DFT results

Crystal  Space group  Theory  Energy above hull [meV/atom]  Cohesive energy [eV/atom]  States at Fermi level [per eV per atom]  Unenhanced Sommerfeld coefficient [mJ/(mol K²)]  Density [g/cm³]  Formation energy with spin-orbit coupling [eV/atom]
ScZrPt4Ga2  P-6m2, hexagonal  r2SCAN meta-GGA  6  5.86  0.50  9.36  12.79  -1.079
TaNbPtAu  P4mm, tetragonal  r2SCAN meta-GGA  73  6.25  1.03  9.68  16.08  -0.389